InGaN2 in P3m1 (-3% axial strain in the [0001] direction) was studied in r2SCAN, where its lowest optical phonon at the zone centre (negative if imaginary) equals 112.2 cm⁻¹.
Within r2SCAN, ZrZn4 in Fm-3m is found to have an absorption of a small sphere in water (400 to 700 nm) of 13 μm²/μm³ and an absorption of a small sphere in water (700 to 1350 nm) of 5.0 μm²/μm³.
Within BEEF-vdW, Mg3ZnSi2 in Pn-3m is found to have a formation energy of -0.06 eV/atom.
Within HSE06, Mg on La's site in amorphous La2Hf2O7 (remark: this method missed its lab check; a learned potential made the glass) is found to have a standard deviation over sites of the vertical level above valence band (charge 0 to -1) of 0.41 eV.
Sc2Pt3AuSi4 in P-4m2 was studied in r2SCAN, where its colour CIELAB (L*) equals 73, its colour CIELAB (a*) equals 0.00, its colour CIELAB (b*) equals -1 and its colour CIELAB (C*) equals 1.
CsZnCrCl6 in P312 was studied in r²SCAN with spin–orbit coupling, where its magnetic anisotropy constant equals 0.0054 MJ/m³ and its magnetic anisotropy energy equals 0.0088 meV per magnetic atom.
Within r²SCAN shifted to the HSE06 gap, Na6MgO4 in P63mc is found to have a refractive index at long wavelengths of 1.62, an electronic permittivity of 2.62, a refractive index at 589 nm of 1.66, a birefringence at long wavelengths of 0.015, a birefringence at 589 nm of 0.017 and a Abbe number of 21.
Within PET-MAD-S 1.6 (machine-learned potential), RhZn in Pm-3m (remark: without LO-TO splitting) is found to have a highest zone-center phonon of 220 cm-1.
Within HSE06 with spin–orbit coupling, valence-band holes in Mg4TeSe3 in R3m is found to have a Seebeck coefficient at 600 K (doping 1e+18 per cm³) of 508 μV/K, a Seebeck coefficient at 600 K (doping 1e+19 per cm³) of 310 μV/K, a Seebeck coefficient at 600 K (doping 1e+20 per cm³) of 118 μV/K and a Seebeck coefficient at 600 K (doping 1e+21 per cm³) of 43 μV/K.
Ca3Ni in Cmcm was studied in r²SCAN+rVV10, where its width of hyperbolic range equals 0.00 eV and its mean interband ε2 from 800 to 2500 nm equals 34.
Pb2NbO2(SeO3)2Cl in P21 was studied in r2SCAN (remark: signs depend on the cell's orientation), where its ions' part of the Pockels coefficient (r22) equals 7.06 pm/V, its ions' part of the Pockels coefficient (r32) equals 2.23 pm/V, its ions' part of the Pockels coefficient (r12) equals 1.61 pm/V, its ions' part of the Pockels coefficient (r43) equals 0.83 pm/V, its ions' part of the Pockels coefficient (r61) equals 0.74 pm/V and its ions' part of the Pockels coefficient (r63) equals 0.75 pm/V.
Within r2SCAN, BaSr3Ag in Cm is found to have an energy above hull of 8 meV/atom, a cohesive energy of 2.17 eV/atom and a density of 3.51 g/cm³.